[DFT-PBEsol] vanadium oxide VO2 (Cmcm, #63): unit cell volume (24 atoms) = 274.9 Å³, volume per atom = 11.45 Å³
[DFT-r2SCAN] MgCd2HgSeTe3 (P1): unit cell volume = 533.1 Å³, number of atoms in the cell = 16, volume per atom = 33.32 Å³